Calculated properties

[r²SCAN] BiSc6Se3 (P21/m): states at the Fermi level = 0.64 per eV per atom
[r²SCAN] MgZr2Zn (Cm): states at the Fermi level = 0.80 per eV per atom
[r²SCAN] LaYSbO2 (I4mm): states at the Fermi level = 0.15 per eV per atom
[r2SCAN+rVV10] Y5ZnBi2 (Pnma): states at the Fermi level = 0.42 per eV per atom
[r2SCAN+rVV10] K4NaPa3Se8 (R-3m): states at the Fermi level = 0.39 per eV per atom
[r²SCAN] Zr2CoRu (P4/mmm): states at the Fermi level = 0.46 per eV per atom
[r²SCAN] Ca2YAg (P4mm): states at the Fermi level = 0.60 per eV per atom
[r²SCAN] ZrAl2Si (I-4m2): states at the Fermi level = 0.21 per eV per atom
[r²SCAN] Li8SrCd4 (I4/mmm): states at the Fermi level = 0.44 per eV per atom
[r²SCAN] La4Ir2In5 (P2/m): states at the Fermi level = 0.59 per eV per atom
[r2SCAN+rVV10] La3Se2S (P-3m1): states at the Fermi level = 0.60 per eV per atom
[r²SCAN] LaPtZn2Ga (Imm2): states at the Fermi level = 0.64 per eV per atom
[r²SCAN] TiNi5P (P4/mmm): states at the Fermi level = 0.49 per eV per atom
[r²SCAN] YCo2NiGa4 (R-3m): states at the Fermi level = 0.36 per eV per atom
[r²SCAN] DyFeC2 (Amm2): states at the Fermi level = 0.14 per eV per atom
[r²SCAN] Zr2Ir3In2 (R-3m): states at the Fermi level = 0.27 per eV per atom
[r²SCAN] Mn2PtZn (F-43m): states at the Fermi level = 0.57 per eV per atom
[r²SCAN] ZrNb3Ru4 (Pmmm): states at the Fermi level = 1.05 per eV per atom
[r²SCAN] CaPt2AlGe (P4/nmm): states at the Fermi level = 0.56 per eV per atom
[r2SCAN+rVV10] Tl3BiSe4 (R-3m): states at the Fermi level = 0.025 per eV per atom
[r²SCAN] Li2RhAl (F-43m): states at the Fermi level = 0.31 per eV per atom
[r²SCAN] Y11Pt4Al9 (Cmmm): states at the Fermi level = 0.44 per eV per atom
[r²SCAN] NbVNiRh (Pmmm): states at the Fermi level = 0.74 per eV per atom
[r²SCAN] Sc2Au7Zn12 (P-3): states at the Fermi level = 0.34 per eV per atom